[DFT-r2SCAN] AuPd2Hf2 (space group No. 63): small-sphere absorption in water over the 400–700 nm range = 14 μm²/μm³, small-sphere absorption in water over the 700–1350 nm range = 8.5 μm²/μm³
[DFT-r2SCAN] Ti4C (space group P21/m): density = 4.51 g/cm³, energy relative to competing phases = 80 meV per atom, cohesive energy = 5.64 eV atom⁻¹, electronic DOS g(EF) = 0.83 per eV per atom